Compound & Symmetry & Case & Functional & Remark & Result \\
\hline
cubic U-Pd-Pt-Au compound U4PdPt3Au16 & P-43m & - & PBEsol & - & electronic density of states near the Fermi level (within about 0.4 eV) 1.698 states/eV per atom; spin polarization near EF 68.13 %; largest on-site spin moment 2.098 Bohr magnetons \\
orthorhombic CaBr2 (010) on tetragonal HfSiO4 (101) & - & - & r2SCAN+rVV10 & - & work of separation (WoS) 1.22 J m-2; shortest film–substrate distance 2.35 Å; interface dipole Δ 2.67 eV \\
orthorhombic BaLu2CoO5 (barium lutetium cobalt oxide) & Pnma & - & r2SCAN+U & - & energy above the hull (EAH) 1 meV/atom; theoretical density 8.72 g/cm3 \\
monoclinic TaSeCl & P2_1/m & - & vdW-DF-cx & - & theoretical density 7.41 g/cm3; energy relative to competing phases 33 meV/atom; N(EF) 0.29 per eV per atom \\
tetragonal Hf-Pd compound Hf2Pd & I4/mmm & - & r2SCAN & - & K0 144 GPa \\
Ba6PtRu2O12Cl2 & P-3m1 & (01-11) surface, ending in O over Ba and BaO2Cl & r2SCAN & - & perpendicular relaxation of the outermost oxygen atoms away from the slab's central plane 0.08 Å \\
Se0.64Ge0.24Ga0.12 glass & - & - & r2SCAN with HSE06's shift & a learned potential made the glass & n (λ = 1550 nm) 2.507 \\
orthorhombic Ba2CuSb3 (barium copper antimonide) & Fmmm & - & r2SCAN+rVV10 & - & barium 5d density of states at the Fermi energy per eV per barium atom 0.15; copper 3d density of states at the Fermi energy per eV per copper atom 0.052; antimony 5s density of states at the Fermi energy per eV per antimony atom 0.048; antimony 5p density of states at the Fermi energy per eV per antimony atom 0.39 \\
rhombohedral Rb4NaCe3O8 (rubidium sodium cerium oxide) & R-3m & - & r2SCAN+U & - & average Bader charge of Rb 0.81 e; average Bader charge of Na 0.87 e; average Bader charge of Ce 2.23 e; average Bader charge of O -1.35 e \\
monolayer BiOCl on Zn(10-10) & - & - & r2SCAN+rVV10 with HSE06 band edges & this method failed a lab check: a barrier's change between two contacts, against spectra & barrier height ΦBp 3.751 eV \\
hexagonal Nb-Ni-Al compound Nb2Ni3Al & P6_3/mmc & - & r2SCAN & - & niobium 4d density of states at the Fermi energy per eV per niobium atom 1.31; nickel 3d density of states at the Fermi energy per eV per nickel atom 0.73; aluminum 3p density of states at the Fermi energy per eV per aluminum atom 0.35 \\
orthorhombic Ca3Mo2O7 (calcium molybdenum oxide) & Cmc2_1 & - & HSE06 & - & modulus of elasticity (HSE06) 182 GPa; modulus of rigidity 69.7 GPa; Heyd–Scuseria–Ernzerhof (HSE06) bulk modulus B 158 GPa; Poisson ratio of the polycrystal 0.308 \\